Simulation summary

With hybrid DFT (HSE06), we obtain for Mg₂PdAu₃Zn₁₀ (space group Cm) (remark: doubtful) a mixing enthalpy with respect to Immm MgPd₂Zn₅ and Immm MgAu₂Zn₅ of 3.584 meV atom⁻¹.